{"compound": "Re2WO9", "space_group": "P-3m1", "method": "MACE-MPA-0 (machine-learned potential)", "cell volume (12 atoms) [Å³]": 166.3}